DFT results

We ran PET-OMat-S+D3(BJ) (machine-learned potential) on Ga₃BAs₃Sb (Cm) and found that its volume of the conventional unit cell (Z = 2) is 348.3 Å³.

When Al₄BC (P3m1) is calculated with r2SCAN meta-GGA, the volume of the conventional unit cell is 81.66 Å³ and the number of atoms in the cell is 6.

When Mg₂TeS (Cmmm) is calculated with DFT (PBEsol), the volume of the conventional unit cell is 458.6 Å³ and the number of formula units Z is 4.

We ran r²SCAN+rVV10 on Mg₂PN₃ (Cmc2₁) and found that its volume of the conventional unit cell is 257.5 Å³ and its number of formula units Z is 4.

When Cd₂SSe (P4̄m2) is calculated with DFT (PBE), the volume of the conventional unit cell (4 atoms) is 111.6 Å³.

When HfTaC₂ (P4/mmm) is calculated with optB88-vdW, the volume of the conventional unit cell (Z = 1) is 47.00 Å³.

We ran MACE-MPA-0 (machine-learned potential) on LiNO₂ (Imm2) and found that its volume of the conventional unit cell (Z = 2) is 85.67 Å³ and its volume per atom is 10.71 Å³.

When Nb₃Ir (Pm3̄n) is calculated with revPBE, the volume of the conventional unit cell is 139.1 Å³ and the number of atoms in the cell is 8.

We ran r2SCAN meta-GGA on VMnNi6 (P4/mmm) and found that its volume of the conventional unit cell is 88.16 Å³ and its number of atoms in the cell is 8.

When Mo₃ReS₇Te (P3m1) is calculated with rVV10, the volume of the conventional unit cell is 230.7 Å³ and the number of formula units Z is 1.

When Sm₃Ti₃O₈Se₂ (P2₁/m) is calculated with r²SCAN+U, the volume of the conventional unit cell is 478.1 Å³, the number of formula units Z is 2 and the volume per atom is 14.94 Å³.

When Ca₂GeAl (Cmcm) is calculated with r2SCAN meta-GGA, the volume of the conventional unit cell (16 atoms) is 379.3 Å³ and the volume per atom is 23.71 Å³.

We ran HSE06 hybrid DFT on Ti₂W (C2/m) and found that its volume of the conventional unit cell is 199.7 Å³ and its number of formula units Z is 4.

When SrUN₂ (R3̄m) is calculated with r2SCAN meta-GGA, the volume of the conventional unit cell (hexagonal axes) is 199.2 Å³ and the number of formula units Z is 3.

We ran r2SCAN meta-GGA on Sr5Ag2Ga (I4/mcm) and found that its volume of the conventional unit cell (Z = 4) is 1134 Å³.

When NaTiAs (P4/nmm) is calculated with r2SCAN meta-GGA, the volume of the conventional unit cell is 125.9 Å³, the number of formula units Z is 2 and the volume per atom is 20.98 Å³.